Crystal & Space group & Theory & Fermi-level limit for hole doping measured upward from the top of the valence band [eV] & n-type doping limit (E$_{CBM}$ − E$_{F}$) [eV] \\
\hline
tetragonal Cu$_{2}$ZnGeTe$_{4}$ & I$\bar{4}$, No. 82 & r2SCAN+rVV10 with HSE06 band edges & -0.14 & 0.25 \\